First-principles data

Formula; Symmetry; Theory; Result
rock-salt germanium(II) selenide; Fm-3m; r2SCAN meta-GGA; "unit cell volume 177.4 Å³; number of atoms in the cell 8; volume per atom 22.18 Å³"
BeAg2TiSe4; I-4; DFT-LDA; "unit cell volume 349.8 Å³; number of atoms in the cell 16; volume per atom 21.86 Å³"
Li2YRhO4; P2/m; r2SCAN meta-GGA; "unit cell volume 84.20 Å³; number of atoms in the cell 8"
Y3MnO6; P2_1/c; r2SCAN+U; unit cell volume (Z = 2) 253.2 Å³